DFT results

crystal; symmetry; method; result
indium sulfoiodide (InSI); P21/c, #14; r2SCAN+rVV10 shifted to the HSE06 gap; "index of refraction at 589 nm along a principal axis tilted 14° from a 2.40; n(589 nm) at 38° from c 2.47; RI at 589 nm (along b) 2.50"
C10H14NO5P; P21, #4; r2SCAN+rVV10 shifted to the HSE06 gap; "RI at 589 nm (along b) 1.63; n(589 nm) for E ⊥ bc 1.68; index of refraction along c at a wavelength of 589 nm 1.74"
GaAsO4·H2O; C2/c, #15; r2SCAN shifted to the HSE06 gap; "n(589 nm) at 43° from c 1.71; RI at 589 nm (along b) 1.72; index of refraction at 589 nm along a principal axis tilted 19° from a 1.78"
FrRbAt2O6; Pm, #6; r2SCAN shifted to the HSE06 gap with spin–orbit coupling; "index of refraction along c at a wavelength of 589 nm 2.25; na(589 nm) 2.41; RI at 589 nm (along b) 2.54"
RbCaVF6; Imma; r2SCAN+U shifted to the HSE06 gap; "na(589 nm) 1.44; RI at 589 nm (along b) 1.49; index of refraction along c at a wavelength of 589 nm 1.49"
CH3NH3C4H5O6; P1, #1; r2SCAN+rVV10 shifted to the HSE06 gap; "n(589 nm) at 27° from the b axis 1.51; n(589 nm) at 5° from c 1.58; index of refraction at 589 nm along a principal axis tilted 18° from a 1.62"
BaSrZnSe3; Pnma, #62; r2SCAN+rVV10 shifted to the HSE06 gap; "na(589 nm) 2.49; RI at 589 nm (along b) 2.53; index of refraction along c at a wavelength of 589 nm 2.50"
LaCeTaN4; Cmcm; r2SCAN shifted to the HSE06 gap; "na(589 nm) 3.49; RI at 589 nm (along b) 4.20; index of refraction along c at a wavelength of 589 nm 3.49"
rubidium copper trichloride (RbCuCl3); C2/c, #15; r2SCAN+rVV10 shifted to the HSE06 gap; "n(589 nm) at 45° from c 1.81; n(589 nm) at 8° from the b axis 1.92; index of refraction at 589 nm along a principal axis tilted 44° from a 2.02"
HfP2Se6; R3; r2SCAN+rVV10 shifted to the HSE06 gap; "ordinary index no at 589 nm (E ⊥ c) 3.26; index of refraction along c at a wavelength of 589 nm 2.78"
C10H18N8O14U; P-1, #2; r2SCAN+rVV10 shifted to the HSE06 gap; "n(589 nm) at 30° from c 1.58; n(589 nm) at 34° from the b axis 1.71; index of refraction at 589 nm along a principal axis tilted 42° from a 1.77"
BiInBr6; C2; r2SCAN+rVV10 shifted to the HSE06 gap; "principal refractive index at 589 nm (axis nearly normal to the ab plane) 2.20; index of refraction at 589 nm along a principal axis tilted 5° from a 2.25; RI at 589 nm (along b) 2.26"
Li5Ni7O12; C2, #5; r2SCAN+U shifted to the HSE06 gap; "index of refraction at 589 nm along a principal axis tilted 29° from a 2.67; n(589 nm) at 21° from c 3.25; RI at 589 nm (along b) 3.55"
CaFe5O7; Cmcm, #63; r2SCAN+U shifted to the HSE06 gap; "na(589 nm) 2.25; RI at 589 nm (along b) 2.21; index of refraction along c at a wavelength of 589 nm 2.06"
C14H14O3P2S; P-1, #2; r2SCAN+rVV10 shifted to the HSE06 gap; "n(589 nm) at 48° from the b axis 1.69; n(589 nm) at 28° from c 1.85; index of refraction at 589 nm along a principal axis tilted 22° from a 1.89"
Pr2ZrSe5; Pnma, #62; r2SCAN shifted to the HSE06 gap; "na(589 nm) 3.47; RI at 589 nm (along b) 3.67; index of refraction along c at a wavelength of 589 nm 3.44"
Cs3TlV2Cl9; C2/m, #12; r2SCAN+U+rVV10 shifted to the HSE06 gap; "index of refraction at 589 nm along a principal axis tilted 36° from a 1.57; RI at 589 nm (along b) 1.92; n(589 nm) at 35° from c 1.92"
MoF5; Pbcm; r2SCAN+U+rVV10 shifted to the HSE06 gap; "na(589 nm) 1.72; RI at 589 nm (along b) 1.68; index of refraction along c at a wavelength of 589 nm 1.67"
Na2LiI2Br; Cmc21, #36; r2SCAN+rVV10 shifted to the HSE06 gap; "na(589 nm) 1.85; RI at 589 nm (along b) 1.84; index of refraction along c at a wavelength of 589 nm 1.84"
C2H12F6N6Zr; P-1, #2; r2SCAN+rVV10 shifted to the HSE06 gap; "index of refraction at 589 nm along a principal axis tilted 59° from a 1.46; n(589 nm) at 35° from the b axis 1.60; n(589 nm) at 33° from c 1.61"
Tl2Bi2SnS6; P-31m, #162; r2SCAN shifted to the HSE06 gap with spin–orbit coupling; "ordinary index no at 589 nm (E ⊥ c) 4.01; index of refraction along c at a wavelength of 589 nm 3.58"
HgZrI2; R3m, #160; r2SCAN+rVV10 shifted to the HSE06 gap; "ordinary index no at 589 nm (E ⊥ c) 3.96; index of refraction along c at a wavelength of 589 nm 2.58"
Rb2Pu(BO3)2; R-3m, #166; r2SCAN shifted to the HSE06 gap; "ordinary index no at 589 nm (E ⊥ c) 1.82; index of refraction along c at a wavelength of 589 nm 1.68"
Sr6La4Zn3Ru2O20; P1, #1; r2SCAN shifted to the HSE06 gap; "n(589 nm) at 29° from the b axis 2.24; index of refraction at 589 nm along a principal axis tilted 9° from a 2.27; n(589 nm) at 24° from c 2.29"